Computed values

Ni2 Sc3 Sn4 (C2/m) | r2SCAN | DOS at EF with SOC: 0.51 per eV per atom
Y5Ru2Sb (I4/mcm) | r2SCAN | DOS at EF with SOC: 0.82 per eV per atom